[DFT-r2SCAN] orthorhombic NaAlP2S6 (space group Fdd2, orthorhombic): static dielectric constant = 7.0
[r²SCAN+U] orthorhombic KNa2FeO3(001) slab (space group Pnma, orthorhombic), outermost layer 2 Na, subsurface O: outer atoms move out from slab middle (Na) = -0.28 Å
[r²SCAN+rVV10] VN(100)/NbP(001) interface: shortest distance across = 2.10 Å
[r²SCAN with HSE06 band edges] orthorhombic aluminum orthotantalate (space group Pbcn, orthorhombic), Va_Ta center, in the growth environment that most promotes this defect: formation energy with Fermi level at valence band top (charge 0) = 8.69 eV, formation energy with Fermi level at valence band top (charge -1) = 10.61 eV, formation energy with Fermi level at valence band top (charge -2) = 12.54 eV, formation energy with Fermi level at valence band top (charge -3) = 14.22 eV, formation energy with Fermi level at valence band top (charge -4) = 16.22 eV, formation energy with Fermi level at valence band top (charge -5) = 18.28 eV
[r²SCAN+U] monoclinic Na2MgCrO4 (space group Pc, monoclinic): density = 2.88 g/cm³, energy above competing phases = 82 meV/atom
[DFT-r2SCAN] γ-tin difluoride (space group P41212, tetragonal): refractive indices for light polarised (across c) = 1.793, refractive indices for light polarised (along c) = 1.806
[DFT-r2SCAN] orthorhombic Y5Si4(010) slab (space group Cmce, orthorhombic): work function = 2.92 eV
[r²SCAN+rVV10] KLaHgBr6 (space group P-31c): quadrupole coupling size (La) = 3.75 MHz, highest NQR line (La) = 0.804 MHz, field gradient Vzz (Br) = 15.1 ×10²¹ V/m², field gradient's asymmetry (Br) = 0.72, quadrupole coupling size (Br) = 113 MHz, highest NQR line (Br) = 61.1 MHz
[DFT (LDA)] monoclinic GaAl3AsP2Bi (space group Cm, monoclinic): energy of mixing from GaAl3P3Bi and GaAl3As3Bi in the R3m structure = 2.394 meV/atom
[r²SCAN with spin–orbit coupling] AuBr (space group P42/ncm), holes: Seebeck coefficient at 300 K (doping 1e+18 per cm³) = 629 μV/K, Seebeck coefficient at 300 K (doping 1e+19 per cm³) = 430 μV/K, Seebeck coefficient at 300 K (doping 1e+20 per cm³) = 234 μV/K, Seebeck coefficient at 300 K (doping 1e+21 per cm³) = 67 μV/K
[r²SCAN and r²SCAN+rVV10] rhombohedral MgCd4S5 (space group R3m, rhombohedral): electronic permittivity = 5.09, ionic permittivity = 3.17, refractive index = 2.26, birefringence = 0.011, reflectance below the gap = 0.149, electronic polarisability = 33.8 Å³ per formula unit
[r²SCAN+rVV10] LaLuO3(111)/Ru(10-11) interface (remark: an idealized interface; this method failed its lab check): inverse interface capacitance with frozen ions = -0.5 m²/F, added equivalent oxide thickness with frozen ions = -0.2 Å
[DFT-r2SCAN] Mg2GeSiN4 (space group I-42m): formation energy = -0.93 eV/atom
[DFT-r2SCAN] ZrOs/c-BN(110) Schottky contact: interface energy = 3.30 J/m²
[DFT-PBEsol] tetragonal CsPd2AlGe (space group P4/nmm, tetragonal): formation energy = -0.54 eV/atom
[r²SCAN+rVV10] ZrSeS (space group P3m1): volume = 24.3 Å³/atom
[DFT-r2SCAN] monoclinic Ca6Se3Te2S (space group C2/m, monoclinic): formation energy = -2.18 eV/atom
[r²SCAN+rVV10] monoclinic C6H4CuN2O10 (space group C2/c, monoclinic): electron mass (at 27° from the normal to the ab plane) = 3.5 m_e, electron mass (along b) = 26 m_e, electron mass (at 5° from [10−1]) = 30 m_e
[vdW-DF3-opt1] orthorhombic Cs3NaPd2H4 (space group Amm2, orthorhombic): calculated band gap = 0.43 eV
[DFT-r2SCAN] rhombohedral PtAlO2 (space group R-3m, rhombohedral): shear modulus = 123 GPa, Young's modulus = 315 GPa
[r²SCAN+rVV10] amorphous Ge14Sb16Te17Se53 (remark: a learned potential made the glass; this method failed its lab check; its conductivities tend to be low): Allen-Feldman thermal conductivity (600 K) = 0.138 W/(m K)
[r²SCAN+U] rhombohedral Tl3WF7 (space group R3m, rhombohedral): energy above hull = 0.0 meV/atom, density = 7.56 g/cm³
[r²SCAN+rVV10] ZnGa2Se4(001)/Rb2PaF7(11-1) interface: work of separation = 0.539 J/m², shortest distance across = 1.92 Å, interface dipole = 2.57 eV
[r²SCAN0] rhombohedral Cd4ZnSTe4 (space group R3m, rhombohedral), -1.5% biaxial strain in (11-20), no Poisson relaxation: calculated smallest direct gap = 2.102 eV, energy relative to the unstrained cell = 5.006 meV/atom, mean in-plane stress, positive in tension = -1.749 GPa
[DFT-r2SCAN] tetragonal La2PdPt4Zn3 (space group P-4m2, tetragonal): states at the Fermi level per eV per atom of its element (La 5d) = 0.73, states at the Fermi level per eV per atom of its element (La 4f) = 0.062, states at the Fermi level per eV per atom of its element (Pd 4d) = 0.27, states at the Fermi level per eV per atom of its element (Pt 5d) = 0.19, states at the Fermi level per eV per atom of its element (Zn 3d) = 0.011
[DFT-PBEsol] ZrNbCN (space group P4/mmm): resistivity from phonons at 300 K (in the basal plane) = 17.52 μΩ cm, resistivity from phonons at 300 K (along c) = 17.63 μΩ cm, electron-phonon coupling constant λ = 0.772, electrons' mean free path at 300 K = 4.500 nm
[r²SCAN+rVV10] Ti5Si3(0001)/Sm(0001) interface: work of separation = 2.84 J/m², shortest distance across = 2.84 Å, contact potential = 1.05 eV
[rVV10] triclinic CH7Ga3O (space group P-1, triclinic), -3.6% (010) biaxial strain: longest distance from Ga to its first shell of neighbours = 1.774 Å, strain normal to the (010) plane = 7.284 %
[r²SCAN and r²SCAN+rVV10] Sr4GeTe5 (space group I4): largest Pockels coefficient = 12.1 pm/V, largest n3r = 204 pm/V, largest n3r over the permittivity along the field = 9.39 pm/V
[r²SCAN with HSE06 band edges] trigonal SrBi2O6 (space group P-31m, trigonal), O_i center: zero phonon line (electron capture at charge +2) = 1.79 eV, classical barrier to nonradiative capture (electron capture at charge +2) = 0.00 eV
[DFT-r2SCAN] monoclinic silver zinc phosphate (space group P21, monoclinic), electron self-trapping (remark: no self-trapped carrier was found): trapping energy = 0.00 eV
[DFT-r2SCAN] τ-Mo2Co21B6 (remark: without LO-TO splitting): highest zone-center phonon frequency = 590 cm-1